Calculated properties

- tetragonal Li$_2$FeI$_4$ in P$\bar{4}$2m: r2SCAN+U+rVV10 total magnetic moment per atom 0.00 μB/atom
- tetragonal Ga$_2$BiAs in P$\bar{4}$m2: r2SCAN+rVV10 total magnetic moment per atom 0.00 μB/atom